Computed values

- LaMg2InGa (I4mm): DFT-r2SCAN hull distance 4 meV per atom, E_coh 3.00 eV atom⁻¹, DOS(EF) 0.31 per eV per atom, bare electronic specific heat coefficient γ 3.60 mJ/(mol K²), density 5.00 g/cm^3
- MgPt3In2 (P2/m): DFT-r2SCAN hull distance 72 meV per atom, E_coh 4.57 eV atom⁻¹, DOS(EF) 0.27 per eV per atom, bare electronic specific heat coefficient γ 3.84 mJ/(mol K²), density 13.66 g/cm^3, heat of formation with spin-orbit effects included -0.608 eV atom⁻¹
- Ba5SrBi4 (C2/m): r2SCAN+rVV10 hull distance 75 meV per atom, E_coh 3.42 eV atom⁻¹, DOS(EF) 0.07 per eV per atom, bare electronic specific heat coefficient γ 1.6 mJ/(mol K²), density 5.90 g/cm^3, heat of formation with spin-orbit effects included -1.080 eV atom⁻¹
- MgCo4Zn8 (I4/mmm): DFT-r2SCAN hull distance 32 meV per atom, E_coh 2.55 eV atom⁻¹, DOS(EF) 0.29 per eV per atom, bare electronic specific heat coefficient γ 9.0 mJ/(mol K²), density 7.33 g/cm^3
- Zr6AgAu (I4/mmm): DFT-r2SCAN hull distance 34 meV per atom, E_coh 5.24 eV atom⁻¹, DOS(EF) 0.64 per eV per atom, bare electronic specific heat coefficient γ 12.08 mJ/(mol K²), density 8.20 g/cm^3, heat of formation with spin-orbit effects included -0.200 eV atom⁻¹
- LaRh6Ge3Si (P-6m2): DFT-r2SCAN hull distance 0.0 meV per atom, E_coh 5.68 eV atom⁻¹, DOS(EF) 0.35 per eV per atom, bare electronic specific heat coefficient γ 9.0 mJ/(mol K²), density 9.79 g/cm^3
- RhZn2Ga (P63/mmc): DFT-r2SCAN hull distance 55 meV per atom, E_coh 3.18 eV atom⁻¹, DOS(EF) 0.44 per eV per atom, bare electronic specific heat coefficient γ 4.16 mJ/(mol K²), density 8.34 g/cm^3
- Ba3In3Sn (C2/m): DFT-r2SCAN hull distance 100 meV per atom, E_coh 2.97 eV atom⁻¹, DOS(EF) 0.53 per eV per atom, bare electronic specific heat coefficient γ 8.68 mJ/(mol K²), density 5.47 g/cm^3, heat of formation with spin-orbit effects included -0.612 eV atom⁻¹
- BaZn2Al2 (I4/mmm): DFT-r2SCAN hull distance 52 meV per atom, E_coh 2.66 eV atom⁻¹, DOS(EF) 0.46 per eV per atom, bare electronic specific heat coefficient γ 5.45 mJ/(mol K²), density 4.69 g/cm^3
- Y3MnGa12 (P4/mmm): DFT-r2SCAN hull distance 73 meV per atom, E_coh 3.51 eV atom⁻¹, DOS(EF) 0.37 per eV per atom, bare electronic specific heat coefficient γ 13.8 mJ/(mol K²), density 6.57 g/cm^3
- Ba7In2SbN2 (Cmmm): r2SCAN+rVV10 hull distance 38 meV per atom, E_coh 3.57 eV atom⁻¹, DOS(EF) 0.31 per eV per atom, bare electronic specific heat coefficient γ 8.9 mJ/(mol K²), density 5.56 g/cm^3, heat of formation with spin-orbit effects included -0.799 eV atom⁻¹
- quadruple perovskite SrCu3Fe4O12: DFT-r2SCAN hull distance 11 meV per atom, E_coh 4.76 eV atom⁻¹, DOS(EF) 0.14 per eV per atom, bare electronic specific heat coefficient γ 6.6 mJ/(mol K²), density 5.97 g/cm^3
- Cs2IrBr6 (Fm-3m): r2SCAN+rVV10 hull distance 0.0 meV per atom, E_coh 3.17 eV atom⁻¹, DOS(EF) 0.30 per eV per atom, bare electronic specific heat coefficient γ 6.39 mJ/(mol K²), density 5.30 g/cm^3, heat of formation with spin-orbit effects included -1.186 eV atom⁻¹
- ScZr4Se8 (R-3m): DFT-r2SCAN hull distance 2 meV per atom, E_coh 5.27 eV atom⁻¹, DOS(EF) 0.38 per eV per atom, bare electronic specific heat coefficient γ 11.7 mJ/(mol K²), density 5.51 g/cm^3
- LaFeRhGe2 (I-4m2): DFT-r2SCAN hull distance 60 meV per atom, E_coh 5.04 eV atom⁻¹, DOS(EF) 0.44 per eV per atom, bare electronic specific heat coefficient γ 5.25 mJ/(mol K²), density 7.91 g/cm^3
- TaFeCoSn (F-43m): DFT-r2SCAN hull distance 114 meV per atom, E_coh 5.23 eV atom⁻¹, DOS(EF) 0.24 per eV per atom, bare electronic specific heat coefficient γ 2.24 mJ/(mol K²), density 11.98 g/cm^3, heat of formation with spin-orbit effects included -0.072 eV atom⁻¹
- Zr3CoZn (C2/m): DFT-r2SCAN hull distance 114 meV per atom, E_coh 4.80 eV atom⁻¹, DOS(EF) 1.05 per eV per atom, bare electronic specific heat coefficient γ 12.45 mJ/(mol K²), density 6.92 g/cm^3
- ZrPtZn (Cmcm): DFT-r2SCAN hull distance 0.0 meV per atom, E_coh 5.19 eV atom⁻¹, DOS(EF) 0.53 per eV per atom, bare electronic specific heat coefficient γ 3.78 mJ/(mol K²), density 11.2 g/cm^3, heat of formation with spin-orbit effects included -0.909 eV atom⁻¹
- Ta2Be17 (R-3m): DFT-r2SCAN hull distance 0.0 meV per atom, E_coh 4.43 eV atom⁻¹, DOS(EF) 0.19 per eV per atom, bare electronic specific heat coefficient γ 8.4 mJ/(mol K²), density 5.14 g/cm^3, heat of formation with spin-orbit effects included -0.194 eV atom⁻¹ [measured: density 5.05 g/cm³ (X-ray density)]
- Ba2Zn2In (Cmmm): DFT-r2SCAN hull distance 65 meV per atom, E_coh 2.19 eV atom⁻¹, DOS(EF) 0.62 per eV per atom, bare electronic specific heat coefficient γ 7.35 mJ/(mol K²), density 5.31 g/cm^3
- Rh2VAl (P4/mmm): DFT-r2SCAN hull distance 23 meV per atom, E_coh 5.57 eV atom⁻¹, DOS(EF) 0.45 per eV per atom, bare electronic specific heat coefficient γ 4.20 mJ/(mol K²), density 8.76 g/cm^3
- ZnZr8N4 (I4/m): DFT-r2SCAN hull distance 75 meV per atom, E_coh 6.34 eV atom⁻¹, DOS(EF) 0.59 per eV per atom, bare electronic specific heat coefficient γ 18.1 mJ/(mol K²), density 6.71 g/cm^3
- K4Ac3CdO8 (C2/m): DFT-r2SCAN hull distance 81 meV per atom, E_coh 4.67 eV atom⁻¹, DOS(EF) 0.49 per eV per atom, bare electronic specific heat coefficient γ 18.2 mJ/(mol K²), density 5.85 g/cm^3, heat of formation with spin-orbit effects included -2.312 eV atom⁻¹
- Ba2CuAg3Sb4 (P-4m2): r2SCAN+rVV10 hull distance 40 meV per atom, E_coh 3.47 eV atom⁻¹, DOS(EF) 0.32 per eV per atom, bare electronic specific heat coefficient γ 7.6 mJ/(mol K²), density 7.33 g/cm^3, heat of formation with spin-orbit effects included -0.547 eV atom⁻¹